First-principles data

We ran r²SCAN on TiIn2 (Cmmm) and found that its average interband ε₂ between 800 and 2500 nm is 32.
When the calcium indium titanium oxide CaIn<sub>2</sub>TiO<sub>6</sub> (R3, No. 146) is calculated with r²SCAN, the in-plane (ab) hole effective mass is 4.9 m_e and the effective hole mass along the crystallographic c axis is 6.9 m_e.
When C<sub>7</sub>H<sub>12</sub>ClCuN<sub>5</sub>O<sub>6</sub> (P-1, No. 2) is calculated with r2SCAN+rVV10, the average QTAIM atomic volume of Cu is 10.2 Å^3, the average QTAIM atomic volume of C is 6.9 Å^3, the average QTAIM atomic volume of O is 16.2 Å^3, the average QTAIM atomic volume of N is 13.0 Å^3, the average QTAIM atomic volume of H is 3.9 Å^3 and the average QTAIM atomic volume of Cl is 29.6 Å^3.
We ran G₀W₀@r2SCAN, with spin-orbit coupling where it matters, averaged at 300 K, over all directions on BaSrZrSnO<sub>6</sub> (F-43m, No. 216) and found that its mean G₀W₀ electron effective mass is 0.352 m_e.